Simulation summary

Within PBEsol, Cd2Be4Se3Te3 in P3m1 is found to have a unit cell volume of 276.3 Å³ and a number of formula units Z of 1.
Within PBEsol, TbSH in P4/nmm is found to have a unit cell volume of 88.77 Å³ and a number of atoms in the cell of 6.
Within r²SCAN+U, Nb4VO12 in P1 is found to have a unit cell volume of 214.7 Å³ and a number of atoms in the cell of 17.
hexagonal close-packed osmium was studied in r²SCAN, where its unit cell volume (2 atoms) equals 28.00 Å³.